Simulation summary

rock-salt HfC / DFT (PBEsol) / atomic volume: 12.2 A^3/atom